Compound  Space group  Method  r2SCAN orbital moment on the atom with the largest magnetic moment [Bohr magnetons]
Mn4Ir2Zn2C  P4/mmm  r2SCAN with spin-orbit coupling in second variation  0.026